Simulation summary

At the r2SCAN level, Sc2Ga3N5 (space group Imm2) shows a formation enthalpy of -1.08 eV atom⁻¹.